CdIn3Ge3SbO14 (No. 166) was studied in HSEsol, where its cell volume (hexagonal axes, 66 atoms) equals 703.6 Å³.

Within DFT (r2SCAN), K2NaLiTeSe (No. 24) is found to have a unit cell volume of 717.3 Å³ and a number of atoms in the cell of 24.

Within DFT (r2SCAN), cadmium nitride (No. 167) is found to have a volume of the unit cell (hexagonal axes) of 468.0 Å³ and a number of atoms in the cell of 30.

PdPbF6 (R-3) was studied in optB88-vdW, where its conventional cell volume (hexagonal axes) equals 370.4 Å³, its number of formula units Z equals 3 and its volume per atom equals 15.43 Å³.

Within DFT (r2SCAN), W2Si3Ge (Amm2) is found to have a volume of the conventional unit cell of 166.0 Å³ and a number of formula units Z of 2.

Within DFT (r2SCAN), Ti6AuGa (No. 200) is found to have a unit cell volume (8 atoms) of 130.6 Å³ and a volume per atom of 16.33 Å³.

Er3CSe2 (No. 164) was studied in DFT (r2SCAN), where its cell volume equals 122.8 Å³, its number of atoms in the cell equals 6 and its volume per atom equals 20.46 Å³.

AgHg2InSe4 (No. 121) was studied in DFT-PBEsol, where its unit cell volume equals 448.9 Å³ and its number of formula units Z equals 2.

ZrCoC (No. 189) was studied in SevenNet-0 (machine-learned potential), where its unit cell volume equals 104.6 Å³ and its number of formula units Z equals 3.

HfTeSe4 (No. 10) was studied in rVV10, where its unit-cell volume (6 atoms) equals 164.8 Å³.

AgPt2S3 (P-3m1) was studied in DFT (r2SCAN), where its unit cell volume equals 224.8 Å³ and its number of atoms in the cell equals 12.

Within DFT (r2SCAN), Y2HfIn2 (No. 71) is found to have a cell volume of 271.1 Å³ and a number of formula units Z of 2.